Formula  Symmetry  System  Functional  Remark  Result  experiment
HfZr2Co  Pnma  -  r2SCAN  -  CIELAB lightness L* 80; color coordinate a* -1; b* 1; C*<sub>ab</sub> 2  -
NbIn  P2<sub>1</sub>/m, no. 11  -  r2SCAN  -  In quadrupolar coupling magnitude 169 MHz; In NQR frequency ν<sub>NQR</sub> (highest line) 27.7 MHz  -
Tm<sub>2</sub>NiSn<sub>6</sub>  Cmmm, no. 65  -  r2SCAN  -  temperature coefficient of resistivity at room temperature 0.35 % per K; 77 K resistivity 3.2 μΩ-cm; 8 nm wire resistivity at room temperature along the best of three axes 26 μΩ-cm; current-weighted electron mean free path at room temperature 12 nm; Drude scattering time τ at room temperature 13 fs; electronic contribution to the thermal conductivity at room temperature (Wiedemann–Franz law) 43 W/(m K)  -
RhCuZn<sub>2</sub>  Fm-3m, no. 225  -  r2SCAN  -  imaginary part of the interband dielectric function at 3 eV 8.1; imaginary part of the interband dielectric function at 5 eV 8.1  -
Mg<sub>2</sub>CdTeSe<sub>2</sub>  Cmc2<sub>1</sub>, no. 36  hole transport  HSE06 + SOC  -  thermoelectric power (TEP) at 900 K with doping of 1e+18 per cubic centimetre 727 μV/K; thermoelectric power (TEP) at 900 K with doping of 1e+19 per cubic centimetre 529 μV/K; thermoelectric power (TEP) at 900 K with doping of 1e+20 per cubic centimetre 332 μV/K; thermoelectric power (TEP) at 900 K with doping of 1e+21 per cubic centimetre 148 μV/K  -
CrPSe3S  C2/m  -  r²SCAN+rVV10  -  m*<sub>e</sub> (∥ layers) 0.45 m₀; conduction-band density-of-states effective mass 0.76 m₀; effective density of states in the conduction band at room temperature 1.7e+19 per cm³; separation between the lowest conduction band and the next one of the same spin 0.06 eV; effective mass of a hole (m*<sub>h</sub>) 1.1 m₀; in-plane hole mass 0.72 m₀  -
MgSc2In  P4/mmm  -  PET-OMat-S (machine-learned potential)  -  Voigt–Reuss–Hill shear modulus 34.51 GPa; Young's modulus E in the Hill approximation 86.58 GPa; second-order elastic constant C<sub>11</sub> 102.6 GPa; second-order elastic constant C<sub>12</sub> 18.11 GPa; second-order elastic constant C<sub>13</sub> 53.01 GPa; second-order elastic constant C<sub>33</sub> 76.84 GPa  -
amorphous Se<sub>52</sub>Sb<sub>48</sub>  -  -  r²SCAN with HSE06's shift  a learned potential made the glass; this method failed a lab check: Tauc gap, between like materials  theoretical Tauc band gap 0.997 eV  -
NaAgF<sub>2</sub>  R-3m, no. 166  -  HSE06  -  theoretical largest spacing between adjacent energy levels near the Fermi level 3.620 eV; theoretical highest occupied to lowest unoccupied eigenvalue gap 3.620 eV  -
geikielite (magnesium titanate)  R-3, no. 148  Al<sub>Mg</sub>  r²SCAN with HSE06 band edges  further charges may be stable  no. of unpaired electrons for defect charge +1 0.00; no. of unpaired electrons for defect charge 0 1  -
Ba<sub>3</sub>In<sub>3</sub>Sn  C2/m, no. 12  -  r2SCAN  -  electron occupation of the 5p subshell per barium atom 6.0; E<sub>F</sub>-referenced center of mass of the occupied Ba 5p partial DOS -14.19 eV; electron occupation of the 5s subshell per indium atom 1.5; E<sub>F</sub>-referenced center of mass of the occupied In 5s partial DOS -5.03 eV; electron occupation of the 5p subshell per indium atom 2.6; E<sub>F</sub>-referenced center of mass of the occupied In 5p partial DOS -1.58 eV  -
Ni<sub>3</sub>Rh<sub>2</sub>Ir<sub>2</sub>  C2/m, no. 12  -  r2SCAN  -  electronic DOS at the Fermi energy 1.10 per eV per atom  -
Ti3Ta4Nb4  C2/m  -  r2SCAN  -  mean Bader atomic volume of titanium 12.0 Å³; mean Bader atomic volume of tantalum 20.7 Å³; mean Bader atomic volume of niobium 19.2 Å³  -
HgZnSe<sub>2</sub>  Pmn2<sub>1</sub>, no. 31  -  r²SCAN+rVV10 and r²SCAN  -  frequency of the most intense IR-active phonon 161 cm-1; infrared intensity I<sub>IR</sub> of the strongest IR-active phonon 155 km/mol; total IR intensity 783 km/mol; maximum polar-mode LO frequency ω<sub>LO</sub> 233 cm-1  -
magnesium indium telluride (MgIn<sub>2</sub>Te<sub>4</sub>)  R-3m, no. 166  -  HSE06  -  theoretical band gap 0.9 eV  -
Ba<sub>3</sub>La<sub>7</sub>Cr<sub>7</sub>Ti<sub>3</sub>O<sub>30</sub>  P1, no. 1  -  r²SCAN+U  -  first-order pressure coefficient of the electronic gap -10.3 meV/GPa; theoretical slope of E<sub>g</sub> versus the natural logarithm of volume 1.92 eV; logarithmic volume derivative of the magnetic moment 0.22; bulk modulus B 186 GPa  -
Ba2ZrVS6  Fm-3m  -  r2SCAN  -  NN V–S separation 2.37 Å; NN Zr–S separation 2.51 Å; NN Ba–S separation 3.45 Å  -
WNi  P21/m  -  r2SCAN  -  reflectance at 450 nm 56 %; reflectance at 550 nm 58 %; reflectance at 633 nm 56 %; reflectance at 650 nm 56 %  -
In<sub>2</sub>Al<sub>3</sub>PAs<sub>4</sub>  R3m, no. 160  Mg<sub>In</sub> (site 2 of 2), 1 in every 8 substituted  SevenNet-0 (machine-learned potential)  -  substitution energy E<sub>sub</sub> -0.8 eV  -
C<sub>26</sub>H<sub>36</sub>N<sub>2</sub>O<sub>12</sub>Zn<sub>3</sub>  P-1, no. 2  -  r²SCAN+rVV10  -  theoretical band gap 3.9 eV  -
Cs<sub>2</sub>Pb<sub>2</sub>TeS<sub>2</sub>  C2/m, no. 12  -  r²SCAN+rVV10  -  conduction-band density-of-states effective mass 0.55 m₀; effective density of states in the conduction band at room temperature 1e+19 per cm³; energy distance from the lowest conduction band to the next 0.52 eV; effective mass of a hole (m*<sub>h</sub>) 2.4 m₀; hole density-of-states effective mass 5.6 m₀; effective DOS N<sub>v</sub> (T = 300 K) 3.3e+20 per cm³  -
La<sub>5</sub>Zn<sub>2</sub>Ga<sub>5</sub>  C2/m, no. 12  -  r2SCAN  -  electric field gradient (EFG) V<sub>zz</sub> at zinc nuclei 6.34 ×10²¹ V/m²; Zn quadrupolar asymmetry parameter η<sub>Q</sub> 0.25; Zn quadrupolar coupling magnitude 18.7 MHz; Zn NQR frequency ν<sub>NQR</sub> (highest line) 5.54 MHz  -
thortveitite-type scandium disilicate  -  biaxial ε<sub>∥</sub> = -2.4%, (001) plane  PBEsol  -  lowest zone-centre optic mode frequency (negative when imaginary) 129.9 cm-1; mean high-frequency relative permittivity 3.598; static refractive index n(0) averaged over directions 1.897  unstrained Sc2Si2O7 (thortveitite, C2/m): refractive index = 1.756 (single crystal, at 589 nm, least principal value)
SrCaSn<sub>2</sub>O<sub>6</sub>  Pmn2<sub>1</sub>, no. 31  -  r²SCAN shifted to the HSE06 gap  -  real part of the refractive index for E ∥ a at 589 nm 1.96; n<sub>b</sub>(589 nm) 1.96; refractive index for 589 nm light polarised parallel to the c-axis 1.97  -